First-principles data

Crystal & Space group & Method & Remark & Result \\
\hline
silver indium selenide (AgInSe$_{2}$) & Pna2$_{1}$ & r²SCAN with spin–orbit coupling & The undoped crystal's own electrons and holes change the coefficient by 10 μV/K or more up to 10¹⁸ per cm³ at 600 K and up to 10¹⁹ at 900 K, and the second set's often at heavier doping and lower temperature too. Those values, of which some even have their sign reversed, hang on the gap, and on giving electrons and holes the same relaxation time. r2SCAN usually makes a gap too narrow. HSE06 gives these bands a gap of 0.99 eV & undoped Seebeck coefficient at 300 K -658 μV K⁻¹; undoped Seebeck coefficient at 600 K -347 μV K⁻¹; undoped Seebeck coefficient at 900 K -240 μV K⁻¹ \\
AgBiZrS$_{4}$ & Imma & r²SCAN with spin–orbit coupling & The undoped crystal's own electrons and holes change the coefficient by 10 μV/K or more up to 10¹⁸ per cm³ at 900 K, and the second set's often at heavier doping and lower temperature too. Those values hang on the gap, and on giving electrons and holes the same relaxation time. r2SCAN usually makes a gap too narrow. HSE06 gives these bands a gap of 1.32 eV & intrinsic S$_{aa}$(600 K) -247 μV K⁻¹; intrinsic S$_{aa}$(900 K) -228 μV K⁻¹; thermoelectric power of the undoped crystal parallel to the b axis at 600 K -273 μV K⁻¹; thermoelectric power of the undoped crystal parallel to the b axis at 900 K -182 μV K⁻¹; thermopower S (undoped, c direction, 600 K) 727 μV K⁻¹; thermopower S (undoped, c direction, 900 K) 595 μV K⁻¹ \\
Ag2Ga2TeSe3 & C2 & HSE06 with spin–orbit coupling & - & undoped Seebeck coefficient at 900 K -527 μV K⁻¹ \\
HgGeSe & Pmn2$_{1}$ & HSE06 with spin–orbit coupling & - & undoped Seebeck coefficient at 300 K -243 μV K⁻¹; undoped Seebeck coefficient at 600 K -138 μV K⁻¹; undoped Seebeck coefficient at 900 K -110 μV K⁻¹ \\
CuGa$_{3}$P$_{2}$Se$_{2}$ & P-4m2 & r²SCAN with spin–orbit coupling & The undoped crystal's own electrons and holes change the coefficient by 10 μV/K or more up to 10¹⁹ per cm³ at 900 K, and the second set's often at heavier doping and lower temperature too. Those values hang on the gap, and on giving electrons and holes the same relaxation time. r2SCAN usually makes a gap too narrow. HSE06 gives these bands a gap of 1.53 eV & undoped Seebeck coefficient at 600 K -515 μV K⁻¹; undoped Seebeck coefficient at 900 K -369 μV K⁻¹ \\
AgGeSiP3 & Cm & r²SCAN with spin–orbit coupling & The undoped crystal's own electrons and holes change the coefficient by 10 μV/K or more up to 10²⁰ per cm³ at 300 K, up to 10²⁰ at 600 K and up to 10²⁰ at 900 K, and the second set's often at heavier doping and lower temperature too. Those values, of which some even have their sign reversed, hang on the overlap, and on giving electrons and holes the same relaxation time. r2SCAN can close a real gap. HSE06 gives these bands a gap of 0.31 eV & S (undoped, highest-σ direction, 300 K) -28 μV K⁻¹; S (undoped, highest-σ direction, 600 K) -53 μV K⁻¹; S (undoped, highest-σ direction, 900 K) -61 μV K⁻¹; thermopower S at 300 K (undoped, direction of second-highest electrical conductivity) -77 μV K⁻¹; thermopower S at 600 K (undoped, direction of second-highest electrical conductivity) -82 μV K⁻¹; thermopower S at 900 K (undoped, direction of second-highest electrical conductivity) -84 μV K⁻¹ \\
Ba$_{4}$Hf$_{3}$S$_{10}$ & I4/mmm & r²SCAN with spin–orbit coupling & The undoped crystal's own electrons and holes change the coefficient by 10 μV/K or more up to 10¹⁹ per cm³ at 900 K, and the second set's often at heavier doping and lower temperature too. Those values hang on the gap, and on giving electrons and holes the same relaxation time. r2SCAN usually makes a gap too narrow. HSE06 gives these bands a gap of 1.43 eV & intrinsic S$_{aa}$(600 K) -649 μV K⁻¹; intrinsic S$_{aa}$(900 K) -431 μV K⁻¹; thermopower S (undoped, c direction, 600 K) 932 μV K⁻¹; thermopower S (undoped, c direction, 900 K) 614 μV K⁻¹ \\
IrSF & P3m1 & HSE06 with spin–orbit coupling & - & intrinsic S$_{aa}$(900 K) -198 μV K⁻¹; thermopower S (undoped, c direction, 900 K) 330 μV K⁻¹ \\
SrCuBi & P6$_{3}$/mmc & r²SCAN with spin–orbit coupling & The undoped crystal's own electrons and holes change the coefficient by 10 μV/K or more up to 10¹⁹ per cm³ at 300 K, up to 10²⁰ at 600 K and up to 10²⁰ at 900 K, and the second set's often at heavier doping and lower temperature too. Those values, of which some even have their sign reversed, hang on the overlap, and on giving electrons and holes the same relaxation time. r2SCAN can close a real gap & intrinsic S$_{aa}$(300 K) -25 μV K⁻¹; intrinsic S$_{aa}$(600 K) -18 μV K⁻¹; intrinsic S$_{aa}$(900 K) -15 μV K⁻¹; thermopower S (undoped, c direction, 300 K) -66 μV K⁻¹; thermopower S (undoped, c direction, 600 K) -74 μV K⁻¹; thermopower S (undoped, c direction, 900 K) -73 μV K⁻¹ \\
Cu$_{2}$HgSiTe$_{3}$S & Cm & HSE06 with spin–orbit coupling & - & S (undoped, highest-σ direction, 600 K) -34 μV K⁻¹; S (undoped, highest-σ direction, 900 K) -98 μV K⁻¹; thermopower S at 600 K (undoped, direction of second-highest electrical conductivity) -342 μV K⁻¹; thermopower S at 900 K (undoped, direction of second-highest electrical conductivity) -247 μV K⁻¹; thermoelectric power of the undoped crystal along its least conducting principal axis at 600 K -331 μV K⁻¹; thermoelectric power of the undoped crystal along its least conducting principal axis at 900 K -204 μV K⁻¹ \\
Li4RhH5 & I4/mmm & r²SCAN with spin–orbit coupling & The undoped crystal's own electrons and holes change the coefficient by 10 μV/K or more up to 10²¹ per cm³ at 300 K, up to 10²¹ at 600 K and up to 10²¹ at 900 K, and the second set's often at heavier doping and lower temperature too. Those values, of which some even have their sign reversed, hang on the overlap, and on giving electrons and holes the same relaxation time. r2SCAN can close a real gap & intrinsic S$_{aa}$(300 K) -3 μV K⁻¹; intrinsic S$_{aa}$(600 K) -7 μV K⁻¹; intrinsic S$_{aa}$(900 K) -10 μV K⁻¹; thermopower S (undoped, c direction, 300 K) 3 μV K⁻¹; thermopower S (undoped, c direction, 600 K) 5 μV K⁻¹; thermopower S (undoped, c direction, 900 K) 8 μV K⁻¹ \\
orthorhombic palladium diselenide & - & HSE06 with spin–orbit coupling & - & undoped Seebeck coefficient at 300 K -240 μV K⁻¹; undoped Seebeck coefficient at 600 K -127 μV K⁻¹; undoped Seebeck coefficient at 900 K -76 μV K⁻¹ \\
LiSmCu$_{2}$P$_{2}$ & P-3m1 & r²SCAN with spin–orbit coupling & The undoped crystal's own electrons and holes change the coefficient by 10 μV/K or more up to 10²¹ per cm³ at 300 K, up to 10²¹ at 600 K and up to 10²¹ at 900 K, and the second set's often at heavier doping and lower temperature too. Those values, of which some even have their sign reversed, hang on the overlap, and on giving electrons and holes the same relaxation time. r2SCAN can close a real gap. In the DFT code and without spin-orbit coupling, HSE06 gives these bands no gap & undoped Seebeck coefficient at 300 K -4 μV K⁻¹; undoped Seebeck coefficient at 600 K -6 μV K⁻¹; undoped Seebeck coefficient at 900 K -5 μV K⁻¹ \\
Ca$_{3}$C$_{3}$Se & P-6m2 & r²SCAN with spin–orbit coupling & - & undoped Seebeck coefficient at 900 K 47 μV K⁻¹ \\
Ag$_{2}$CdSnSe$_{2}$S$_{2}$ & Fmm2 & r²SCAN with spin–orbit coupling & The undoped crystal's own electrons and holes change the coefficient by 10 μV/K or more up to 10¹⁹ per cm³ at 600 K and up to 10²⁰ at 900 K, and the second set's often at heavier doping and lower temperature too. Those values, of which some even have their sign reversed, hang on the gap, and on giving electrons and holes the same relaxation time. r2SCAN usually makes a gap too narrow. HSE06 gives these bands a gap of 0.91 eV & thermopower S (undoped, c direction, 300 K) -454 μV K⁻¹; thermopower S (undoped, c direction, 600 K) -247 μV K⁻¹; thermopower S (undoped, c direction, 900 K) -181 μV K⁻¹ \\
As2Te2Se & R-3m & r²SCAN with spin–orbit coupling & The undoped crystal's own electrons and holes change the coefficient by 10 μV/K or more up to 10¹⁸ per cm³ at 600 K and up to 10¹⁹ at 900 K, and the second set's often at heavier doping and lower temperature too. Those values, of which some even have their sign reversed, hang on the gap, and on giving electrons and holes the same relaxation time. r2SCAN usually makes a gap too narrow. HSE06 gives these bands a gap of 0.61 eV & intrinsic S$_{aa}$(300 K) -352 μV K⁻¹; intrinsic S$_{aa}$(600 K) -162 μV K⁻¹; intrinsic S$_{aa}$(900 K) -108 μV K⁻¹; thermopower S (undoped, c direction, 600 K) 292 μV K⁻¹; thermopower S (undoped, c direction, 900 K) 146 μV K⁻¹ \\